Computed values

monoclinic Zn3HfTaN5 (space group P21) (temperature: 300) was studied in Boltzmann equation in PET-MAD, on a structure that the potential relaxed and DFT didn't, where its directionally averaged lattice contribution to the thermal conductivity at 300 K (MLFF + BTE) equals 18.40 W/m-K, its phonon thermal conductivity in the direction of highest conductivity at 300 K from Boltzmann transport calculations with an ML potential equals 19.98 W/m-K, its lowest principal lattice thermal conductivity (LTC) at 300 K from a phonon BTE calculation with a machine learning potential (MLP) equals 16.32 W/m-K, its max/min LTC anisotropy at 300 K (MLIP-BTE) equals 1.22, its isotopically pure mean κ_L at 300 K (MLIP, BTE) equals 19.48 W/m-K and its average phonon broadening relative to mode frequency at 300 K from the BTE with a machine-learning force field equals 0.72 %. orthorhombic CuPd3O4 (space group Cmmm) (temperature: 300) was studied in Boltzmann equation in PET-MAD, on a structure that the potential relaxed and DFT didn't, where its directionally averaged lattice contribution to the thermal conductivity at 300 K (MLFF + BTE) equals 45.15 W/m-K, its phonon thermal conductivity in the direction of highest conductivity at 300 K from Boltzmann transport calculations with an ML potential equals 54.12 W/m-K, its lowest principal lattice thermal conductivity (LTC) at 300 K from a phonon BTE calculation with a machine learning potential (MLP) equals 36.18 W/m-K, its max/min LTC anisotropy at 300 K (MLIP-BTE) equals 1.50, its isotopically pure mean κ_L at 300 K (MLIP, BTE) equals 48.65 W/m-K and its average phonon broadening relative to mode frequency at 300 K from the BTE with a machine-learning force field equals 0.60 %. Within Boltzmann equation in PET-MAD, on a structure that the potential relaxed and DFT didn't, monoclinic Ca2WRe2O12 (space group C2/c) (temperature: 300) is found to have a directionally averaged lattice contribution to the thermal conductivity at 300 K (MLFF + BTE) of 1.38 W/m-K, a phonon thermal conductivity in the direction of highest conductivity at 300 K from Boltzmann transport calculations with an ML potential of 1.54 W/m-K, a lowest principal lattice thermal conductivity (LTC) at 300 K from a phonon BTE calculation with a machine learning potential (MLP) of 1.23 W/m-K, a max/min LTC anisotropy at 300 K (MLIP-BTE) of 1.25, an isotopically pure mean κ_L at 300 K (MLIP, BTE) of 1.39 W/m-K and an average phonon broadening relative to mode frequency at 300 K from the BTE with a machine-learning force field of 3.62 %. Within Boltzmann equation in PET-MAD, on a structure that the potential relaxed and DFT didn't, cubic Zn2W3O8 (space group P213) (temperature: 300, grain: 50) is found to have a directionally averaged lattice contribution to the thermal conductivity at 300 K (MLFF + BTE) of 7.12 W/m-K, a phonon thermal conductivity in the direction of highest conductivity at 300 K from Boltzmann transport calculations with an ML potential of 7.12 W/m-K, a lowest principal lattice thermal conductivity (LTC) at 300 K from a phonon BTE calculation with a machine learning potential (MLP) of 7.12 W/m-K, a max/min LTC anisotropy at 300 K (MLIP-BTE) of 1.00, an isotopically pure mean κ_L at 300 K (MLIP, BTE) of 7.16 W/m-K and an average phonon broadening relative to mode frequency at 300 K from the BTE with a machine-learning force field of 1.17 %.